First-principles data

hybrid DFT (HSE06) run on BaSrSn (No. 216) finished: unit-cell volume = 559.0 Å³, number of formula units Z = 4
SevenNet-l3i5 (machine-learned potential) run on In2GaYN4 (No. 6) finished: unit cell volume (8 atoms) = 123.3 Å³, volume per atom = 15.41 Å³
DFT (PBEsol) run on HgZn2S2Te (P3m1) finished: cell volume (Z = 2) = 287.4 Å³
DFT (r2SCAN) run on CsEuS2 (No. 166) finished: cell volume (hexagonal axes, Z = 3) = 371.5 Å³, volume per atom = 30.96 Å³
DFT (r2SCAN) run on SiGa (No. 119) finished: conventional cell volume (Z = 2) = 67.32 Å³, volume per atom = 16.83 Å³
DFT (PBE) run on La2GaAlO6 (No. 148) finished: cell volume (hexagonal axes) = 349.8 Å³, number of formula units Z = 3
DFT (PBE) run on Hg4S2SeTe (R3m) finished: conventional cell volume (hexagonal axes) = 727.0 Å³, number of atoms in the cell = 24, volume per atom = 30.29 Å³
r2SCAN+rVV10 run on KHSeO3 (potassium biselenite) (No. 2) finished: unit-cell volume = 171.4 Å³, number of formula units Z = 2
DFT (PBEsol) run on CsVS2 (C2/c) finished: unit cell volume (16 atoms) = 463.0 Å³
r2SCAN+rVV10 run on AuGeSe3 (No. 129) finished: cell volume (Z = 2) = 209.3 Å³, volume per atom = 20.93 Å³
r2SCAN+U run on BaCoOsO6 (No. 149) finished: unit-cell volume (9 atoms) = 126.8 Å³
r2SCAN+U run on Sr2InPuO6 (No. 14) finished: volume of the unit cell (Z = 2) = 291.2 Å³